Calculated properties

Calculations on Al4 La1 Rh1 Si2 Y1 (P4/nmm, tetragonal) with r²SCAN yield a unit cell volume (18 atoms) of 351.5 Å³ and a volume per atom of 19.53 Å³. With PBE, we obtain for Cu1 Sc1 Te2 (P3m1, trigonal) a volume of the unit cell of 105.5 Å³ and a number of atoms in the cell of 4. Calculations on As2 Li1 Sn2 (R-3m, rhombohedral) with r2SCAN+D4 yield a unit-cell volume (hexagonal axes) of 349.8 Å³ and a number of formula units Z of 3. Calculations on Rb2K4SbP (R-3m) with r2SCAN+rVV10 yield a conventional cell volume (hexagonal axes) of 827.3 Å³ and a number of atoms in the cell of 24. With r²SCAN, we obtain for Ba2LaCu3O7 (P4mm) a cell volume (13 atoms) of 179.7 Å³. With r²SCAN, we obtain for Pd1 Rh1 Te1 (Pnma, orthorhombic) a volume of the unit cell (12 atoms) of 218.8 Å³. With PET-MAD-S 1.6 (machine-learned potential), we obtain for Ga2SeS2 (Cm) a volume of the unit cell of 502.7 Å³ and a number of atoms in the cell of 20. With PET-OMat-S (machine-learned potential), we obtain for Cr1 V1 (Imma, orthorhombic) a conventional cell volume (8 atoms) of 99.06 Å³. Calculations on Fe1 Hf2 O5 (Cmcm, orthorhombic) with PBE+U yield a unit cell volume of 439.7 Å³ and a number of formula units Z of 4. With r²SCAN, we obtain for Ga2 La1 (P6/mmm, hexagonal) a cell volume (3 atoms) of 71.76 Å³. Calculations on Ni2Zr2Ge3 (Cmcm) with PBEsol yield a unit-cell volume (28 atoms) of 432.5 Å³ and a volume per atom of 15.45 Å³. With SevenNet-0 (machine-learned potential), we obtain for Rh1 Zr3 (Pm-3n, cubic) a cell volume (8 atoms) of 159.3 Å³.